Calculated properties

Crystal  Space group  Functional  E_f [eV/atom]
Ba₂RhCu₂  R3̄m, rhombohedral  r2SCAN+rVV10  -0.1
TlNi₂IrO₆  R3, rhombohedral  r2SCAN+U  -1.0